Simulation summary

formula  symmetry  case  functional  lowest Γ-point phonon frequency excluding acoustic modes (imaginary reported as negative) [cm-1]  one-third of the trace of the high-frequency dielectric tensor  long-wavelength refractive index n∞ averaged over polarisation directions
monoclinic BeZn₃Se₄  Pm, No. 6  +2.4% biaxial strain in the (010) plane  DFT-r2SCAN  59.92  6.144  2.479